rock-salt MgS in Fm-3m
functional: vdW-DF2
bulk elastic modulus: 68 GPa
lab value: bulk modulus 78.9 GPa

La2MgPt4Si3 in P-4m2
functional: DFT (r2SCAN)
bulk elastic modulus: 136 GPa

CaAg2GaAl in Imm2
functional: DFT (r2SCAN)
bulk elastic modulus: 64 GPa

SrAl₂O(BO₃)₂ in R3̄c
functional: DFT (r2SCAN)
bulk elastic modulus: 104 GPa

Ca₂AuIn₈ in P4/mmm
functional: DFT (r2SCAN)
bulk elastic modulus: 48 GPa

CaPtAl₁₁ in C2/m
functional: DFT (r2SCAN)
bulk elastic modulus: 89 GPa

perovskite manganese titanate
functional: DFT (r2SCAN)
bulk elastic modulus: 206 GPa
lab value: bulk modulus 227 GPa (perovskite (GdFeO3 type), MnTiO3 III, 298 K, compressibility)

Mn2VO5 in Pnma
functional: r2SCAN+U
bulk elastic modulus: 114 GPa

Hg2CuTi-type Ti₂MnAl
functional: DFT (r2SCAN)
bulk elastic modulus: 104 GPa

C₁₂H₁₂I₃N₂Sb in P1̄
functional: r2SCAN+rVV10
bulk elastic modulus: 12 GPa

Li4Ge5O12 in P-1
functional: DFT (r2SCAN)
bulk elastic modulus: 84 GPa

CuZnF₄ in C2/c
functional: DFT (r2SCAN)
bulk elastic modulus: 67 GPa

BiInSe2 in C2/m
functional: r2SCAN+rVV10
bulk elastic modulus: 40 GPa

BaZn(CO₃)F₂ in P6₃/m
functional: DFT (r2SCAN)
bulk elastic modulus: 70 GPa

Pb₃Zr₂TiO₉ in Cm
functional: DFT (r2SCAN)
bulk elastic modulus: 121 GPa

IrGaGe₂ in Cmcm
functional: DFT (r2SCAN)
bulk elastic modulus: 140 GPa

Ba₂Pd in I4/mmm
functional: DFT (PBEsol)
bulk elastic modulus: 20 GPa

ScCo2AlGa in Cmmm, 1 + 1 superlattice
functional: PET-OMat-S (machine-learned potential)
bulk elastic modulus: 116 GPa

Sc₂TiZn₃ in P4/mmm
functional: DFT (r2SCAN)
bulk elastic modulus: 91 GPa

Be₂AlGaSi₂P₆ in P1
functional: MACE-MPA-0 (machine-learned potential)
bulk elastic modulus: 84 GPa

thorium ditelluride in P3̄m1
functional: DFT (r2SCAN)
bulk elastic modulus: 14 GPa

Ag24Mg7SnF48 in P-1
functional: DFT (r2SCAN)
bulk elastic modulus: 68 GPa

ScTaO4 in P21/c
functional: PET-OMAD-S (machine-learned potential)
bulk elastic modulus: 200 GPa

Li₈Th₃ZrTe₁₂ in C2
functional: DFT (r2SCAN)
bulk elastic modulus: 28 GPa